Simulation summary

DFT (r2SCAN) run on MgTiRh in P4/nmm finished: Fermi-level density of states = 0.50 per eV per atom